First-principles data

We ran PET-OMat-S (machine-learned potential) on hexagonal Pd3Ni3GeSi2 [P-62m] and found that its volume of the conventional unit cell is 117.7 Å³ and its number of atoms in the cell is 9.
When trigonal InAlAs2 [P-3m1] is calculated with optB88-vdW, the volume of the conventional unit cell is 88.22 Å³ and the number of formula units Z is 1.
When tetragonal HfTi3Mn2 [P4/mmm] is calculated with GGA-PBEsol, the volume of the conventional unit cell is 88.61 Å³ and the number of formula units Z is 1.
We ran HSE06 on monoclinic gallia (Ga2O3) [Cc] and found that its volume of the conventional unit cell is 282.2 Å³ and its number of atoms in the cell is 20.
We ran GGA-PBE on aluminum nitride (AlN) and found that its volume of the conventional unit cell is 42.69 Å³ and its number of formula units Z is 2.
We ran MS2 on Mg2LiGe [F-43m] and found that its volume of the conventional unit cell (Z = 4) is 299.1 Å³.
We ran r2SCAN+rVV10 on monoclinic Au2ReBr6 [C2/m] and found that its volume of the conventional unit cell (18 atoms) is 521.3 Å³.
We ran r²SCAN on tetragonal ScAlN2 [P4/mmm] and found that its volume of the conventional unit cell is 40.03 Å³ and its number of formula units Z is 1.